DFT results

| formula | space group | theory | remark | magnetic moment per formula unit [μB] |
|---|---|---|---|---|
| cubic RuIr | Pm-3m | revPBE | another spin order may be lower | 1.27 |
| orthorhombic Sc3SiB5 | Cmcm | r2SCAN meta-GGA | - | 0.00 |
| tetragonal CaMoMnP2 | I-4m2 | DFT (PBEsol) | another spin order may be lower | 2.42 |
| tetragonal Ba2CoRuO6 | I4/mmm | r2SCAN+U | - | 0.00 |
| monoclinic MgSi24As28 | C2/m | r2SCAN+rVV10 | - | 0.00 |
| CuAuS | Cmcm | r2SCAN+rVV10 | - | 0.00 |
| MgH2 | C2/m | HSE06 hybrid DFT | - | 0.00 |
| Pr2ZnBi4 | P-4m2 | r2SCAN meta-GGA | 4f moments left out | 0.00 |
| CaYAlTiO6 | Pc | r2SCAN meta-GGA | - | 0.00 |
| ZrPtSn | F-43m | r2SCAN meta-GGA | - | 0.00 |
| CaO2 | P6/mmm | DFT (PBE) | - | 0.00 |
| tetragonal SnIrO4 | I41md | r2SCAN meta-GGA | the magnetic order is undecided | 1.00 |
| RbSrFe4As4 | C2/m | rSCAN | another spin order may be lower | 8.22 |
| orthorhombic Lu2Nb4Ga3C3 | Cmcm | r2SCAN meta-GGA | - | 0.4 |
| hexagonal CrNbVN3 | P-6 | DFT (PBEsol) | another spin order may be lower | 1.29 |
| hexagonal BaAl5 | P6/mmm | DFT (PBEsol) | - | 0.00 |
| trigonal Bi(IO3)2Cl | P-3 | vdW-DF3-opt2 | - | 0.00 |
| CrPt3 | P63/mmc | LDA (VWN) | other calculations of this phase find no net moment | 2.41 |
| tetragonal Na2Th2Ir5Si5 | P4/nmm | r2SCAN+rVV10 | - | 0.00 |
| Al3PSe3 | Pmm2 | r2SCAN+rVV10 | - | 0.00 |
| monoclinic Y8Pt8O27 | C2 | r2SCAN meta-GGA | - | 0.00 |
| Heusler MnFe2Al | Fm-3m | r2SCAN meta-GGA | not the ground state | 6.36 |
| tetragonal Mn5B2Ga | I4/mcm | SCAN+rVV10 | - | 10.27 |
| Np4As3P | Im-3m | LDA+SOC | another spin order may be lower | 13.24 |